Q: What does GGA-PBEsol give for LaIn2BiTe2S2 (space group P2/m)?
A: The cell volume (Z = 1) is 248.3 Å³.

Q: What does r2SCAN+SOC give for TiNb2V2N5 (space group P3m1)?
A: The unit cell volume (Z = 1) is 97.18 Å³ and the volume per atom is 9.718 Å³.

Q: What does r2SCAN+rVV10 give for ThBiSb (space group I4/mmm)?
A: The unit-cell volume (Z = 4) is 369.6 Å³.

Q: What does vdW-DF-cx give for La3LuSe6 (space group Pnnm)?
A: The conventional cell volume (40 atoms) is 1057 Å³ and the volume per atom is 26.43 Å³.

Task: estimate the HSE result for Li2ScTlS2Se2 (space group P1).
Answer: unit cell volume (8 atoms) 200.0 Å³ and volume per atom 25.00 Å³

Task: estimate the r²SCAN result for Pd8PtSb2 (space group C2/m).
Answer: unit cell volume 356.0 Å³ and number of formula units Z 2

Task: estimate the HSE result for distorted infinite-layer CaFeO2.
Answer: unit cell volume (8 atoms) 102.5 Å³

Q: What does GGA-PBE give for BaTaO3 (space group Pm-3m)?
A: The cell volume V (Z = 1) is 70.11 Å³.